Simulation summary

rhombohedral KTlSr2Cl6 (space group R3) by r2SCAN+rVV10 → VB1–VB2 splitting 0.77 eV
monoclinic C4H2KN5O6 (space group P21/c) by r2SCAN+rVV10 → VB1–VB2 splitting 0.00 eV
K3Sm(PO4)2 (space group P21/m) by r²SCAN → VB1–VB2 splitting 0.00 eV
monoclinic K3LaNd2O6 (space group C2/m) by r²SCAN → VB1–VB2 splitting 0.02 eV
orthorhombic dipotassium yttrium pentafluoride (K2YF5) (space group Pnma) by r²SCAN → VB1–VB2 splitting 0.00 eV
monoclinic C2H9N4O4P (space group Cc) by r2SCAN+rVV10 → VB1–VB2 splitting 0.00 eV
CaSnSe3 (space group R-3) by r2SCAN+rVV10 → VB1–VB2 splitting 0.00 eV
PdPt3S4 (space group P42/m) by r²SCAN → VB1–VB2 splitting 0.00 eV
Ba3B2S6 (space group C2/m) by r2SCAN+rVV10 → VB1–VB2 splitting 0.08 eV
Tm(SeO3)Cl (space group Pnma) by r²SCAN → VB1–VB2 splitting 0.00 eV
rhombohedral NaLi6TaO6 (space group R-3m) by r²SCAN → VB1–VB2 splitting 0.14 eV
monoclinic Na2ZnPt2O6 (space group C2/m) by r²SCAN → VB1–VB2 splitting 0.05 eV